DFT results

Crystal, Space group, Functional, Result
Cs1 Ir1 Se2, #164, PBEsol, elastic stiffness coefficient c13 34.61 GPa; elastic stiffness coefficient c33 99.22 GPa; elastic stiffness coefficient c44 28.73 GPa; ν (Hill average) 0.270; aggregate compressional wave velocity V_P 3.705 km/s; polycrystalline shear wave velocity 2.080 km/s
RbScTe2, P-3m1, LDA, elastic stiffness coefficient c13 20.41 GPa; elastic stiffness coefficient c33 70.62 GPa; elastic stiffness coefficient c44 20.43 GPa; ν (Hill average) 0.260; aggregate compressional wave velocity V_P 3.514 km/s; polycrystalline shear wave velocity 2.002 km/s
ordered LiBa0.5Ca0.5P, #164, optB88-vdW, elastic stiffness coefficient c13 27.93 GPa; elastic stiffness coefficient c33 72.02 GPa; elastic stiffness coefficient c44 38.61 GPa; ν (Hill average) 0.198; aggregate compressional wave velocity V_P 5.486 km/s; polycrystalline shear wave velocity 3.366 km/s
S1 Sb1 Y1 Zn1, #166, HSE06+D3(BJ), elastic stiffness coefficient c13 42.51 GPa; elastic stiffness coefficient c33 118.2 GPa; elastic stiffness coefficient c44 19.57 GPa; ν (Hill average) 0.347
L10 TiRh, -, PBEsol, elastic stiffness coefficient c13 178.6 GPa; elastic stiffness coefficient c33 281.8 GPa; elastic stiffness coefficient c44 54.12 GPa; ν (Hill average) 0.378; aggregate compressional wave velocity V_P 5.726 km/s; polycrystalline shear wave velocity 2.537 km/s
Cu4 Mn1 Te4, #121, PBEsol, elastic stiffness coefficient c13 52.33 GPa; elastic stiffness coefficient c33 90.74 GPa; elastic stiffness coefficient c44 26.50 GPa; largest on-site spin moment 3.516 μ_B; ν (Hill average) 0.344; aggregate compressional wave velocity V_P 3.672 km/s
H1 K1 Se1, #160, optPBE-vdW, elastic stiffness coefficient c13 9.19 GPa; elastic stiffness coefficient c33 16.92 GPa; elastic stiffness coefficient c44 10.51 GPa; ν (Hill average) 0.313; aggregate compressional wave velocity V_P 2.937 km/s; polycrystalline shear wave velocity 1.532 km/s
Al3 In4 N7, #160, PBEsol, elastic stiffness coefficient c13 89.86 GPa; elastic stiffness coefficient c33 330.7 GPa; elastic stiffness coefficient c44 54.60 GPa; ν (Hill average) 0.311; Vickers hardness predicted by an empirical model 10.23 GPa; aggregate compressional wave velocity V_P 6.586 km/s
BaB2HfO6, R-3c, PBEsol, elastic stiffness coefficient c13 70.22 GPa; elastic stiffness coefficient c33 90.67 GPa; elastic stiffness coefficient c44 16.76 GPa; ν (Hill average) 0.340; aggregate compressional wave velocity V_P 5.112 km/s; polycrystalline shear wave velocity 2.518 km/s
Mn2NiAl3, P4/mmm, PBEsol, elastic stiffness coefficient c13 124.6 GPa; elastic stiffness coefficient c33 157.4 GPa; elastic stiffness coefficient c44 136.1 GPa; largest on-site spin moment 2.138 μ_B; ν (Hill average) 0.261; aggregate compressional wave velocity V_P 6.856 km/s
Al1 As1 In2 P2, #119, PBEsol, elastic stiffness coefficient c13 53.99 GPa; elastic stiffness coefficient c33 95.36 GPa; elastic stiffness coefficient c44 43.49 GPa; ν (Hill average) 0.291; Vickers hardness predicted by an empirical model 5.065 GPa; aggregate compressional wave velocity V_P 5.052 km/s
Ti2VNi, P4/mmm, PBEsol, elastic stiffness coefficient c13 126.8 GPa; elastic stiffness coefficient c33 222.0 GPa; elastic stiffness coefficient c44 71.37 GPa; ν (Hill average) 0.369
Cd1 Cl6 Sb1 Tl1, #149, PBEsol, elastic stiffness coefficient c13 13.85 GPa; elastic stiffness coefficient c33 16.48 GPa; elastic stiffness coefficient c44 7.56 GPa; ν (Hill average) 0.355; aggregate compressional wave velocity V_P 2.559 km/s; polycrystalline shear wave velocity 1.212 km/s
Al6 La1 Mn1, #123, LDA, elastic stiffness coefficient c13 64.12 GPa; elastic stiffness coefficient c33 130.4 GPa; elastic stiffness coefficient c44 47.35 GPa; largest on-site spin moment 1.927 μ_B; spin-orbit-induced magnetic anisotropy energy (positive for an easy axis) -0.001 meV per atom; magnetocrystalline anisotropy energy per unit volume (positive values favor an easy axis) -0.011 MJ/m³
Al1 Pd2 Rh1, #123, HISS, elastic stiffness coefficient c13 172.2 GPa; elastic stiffness coefficient c33 265.2 GPa; elastic stiffness coefficient c44 86.08 GPa; ν (Hill average) 0.361; aggregate compressional wave velocity V_P 5.306 km/s; polycrystalline shear wave velocity 2.476 km/s
Cu2 Mg1 Y1, #123, PBEsol, elastic stiffness coefficient c13 56.26 GPa; elastic stiffness coefficient c33 117.0 GPa; elastic stiffness coefficient c44 33.20 GPa; direction-averaged ω_p 5.524 eV; intraband plasma energy for polarisation parallel to the basal plane 5.502 eV; Drude plasma energy ħω_p along the c axis 5.567 eV